We ran r²SCAN+rVV10 on C18H10S2 [P21/c] and found that its computed band gap is 2.52 eV.
We ran HSE06 on α-Ge and found that its computed band gap is 0.77 eV.
We ran HSE06 on W2TeSeS2 [P3m1] and found that its computed band gap is 0.21 eV.
When triclinic CuWO₄ (on the r2SCAN+U structure) is calculated with G₀W₀@r²SCAN+U with spin-orbit coupling, the computed band gap is 3.57 eV. In the lab, it shows a band gap of 2.3 eV.
When Mg2Ti3O8 [P63mc] is calculated with HSE06, the computed band gap is 4.39 eV.
When TaRuCo [P6₃/mmc] (at 3 GPa) is calculated with HSE06, the computed band gap is 0.00 eV.
We ran HSE06 on Na2PrDyO4 [I-4m2] (remark: 4f levels left out) and found that its computed band gap is 5.14 eV.
We ran HSE06 on Ca4MnO5 [I4/m] and found that its computed band gap is 4.39 eV.
When hexagonal Ga2S3 [P61] is calculated with LDA, the computed band gap is 1.65 eV. Experimentally, Ga2S3 (α) has an optical gap of 3.42 eV (77 K).
When a Hf₂CuGe(001) slab [P2₁/m] (14.0 Å film) is calculated with HSE06, the computed band gap is 0.00 eV.
We ran HSE06 on GdNiO₂ [P4/mmm] (at 4 GPa) and found that its computed band gap is 0.00 eV.
We ran GW (G₀W₀@r²SCAN) on Rb2NiF6 [Fm-3m] and found that its computed band gap is 6.04 eV.